Calculations on Zr₄Zn₂In₅ (P2/m, #10) with r2SCAN meta-GGA yield an In 5p orbital occupancy per atom of 2.3 and a band center ε_5p − EF of occupied In states of -2.88 eV.

With r²SCAN+rVV10, we obtain for C₁₈H₁₅Cl₃CoN₂ (P1̄, #2) a N 2p orbital occupancy per atom of 3.3, a nitrogen 2p band centre (filled states only, valence band top at zero) of -6.38 eV, a H 1s orbital occupancy per atom of 0.6, a hydrogen 1s band centre (filled states only, valence band top at zero) of -6.59 eV, a Co 3d orbital occupancy per atom of 7.3 and a cobalt 3d band centre (filled states only, valence band top at zero) of -2.04 eV.